r²SCAN+rVV10 predicts that C7H6FNS (P-1) has a calculated energy band gap of 2.19 eV.

HSE predicts that C6H6OS4 (Cc) has a calculated energy band gap of 3.67 eV.